Computed values

At the DFT (r2SCAN) level, Pt2AgIn4 (space group R-3m) shows a density of electronic states g(E) within roughly 0.2 eV on either side of the Fermi level of 0.400 states/eV per atom, a G_VRH of 22.13 GPa, a Hill-averaged Young's modulus of 61.05 GPa, a C11 of 102.6 GPa, a C12 of 73.17 GPa and a C13 of 67.57 GPa. At the DFT (r2SCAN) level, CGe2La2Mo2 (space group C2/m) shows a σ_abs/V for a small spherical nanoparticle in water at λ = 400–700 nm of 13 μm²/μm³ and a σ_abs/V for a small spherical nanoparticle in water at λ = 700–1350 nm of 4.8 μm²/μm³.